Calculated properties

formula & space group & functional & spin moment at the U site [μ_B] & observed \\
\hline
UN & Fm-3m & SCAN & 1.08 & ordered moment = 0.75 μB (NaCl type, for U, extrapolated to 0 K, neutron diffraction) \\